Hg$_2$Mg$_5$S$_7$ (No. 119)
functional: DFT-PBEsol
lowest q = 0 optical phonon frequency ν$_{opt}$ (minus sign if imaginary): 23.03 cm⁻¹